{"formula": "Nb4VW3Al4", "sg": "P2/m, No. 10", "xc": "MACE-MPA-0 (machine-learned potential)", "v_t (polycrystal) [km s⁻¹]": 2.970, "elastic-constant Debye temperature T_D [K]": 387.8}
{"formula": "U2Ir3Si5", "sg": "Ibam", "xc": "DFT-r2SCAN", "magnetic moment per atom [Bohr magnetons per atom]": 0.00}
{"formula": "HgTl2PbCl4", "sg": "C2/m", "case": "-2% biaxial strain in the (100) plane", "xc": "QSGW", "computed minimum direct band gap [eV]": 4.320}
{"formula": "CoP4O12", "sg": "P-1, No. 2", "xc": "DFT-HSE06", "computed smallest valence-to-conduction band separation at the same k-point [eV]": 2.30}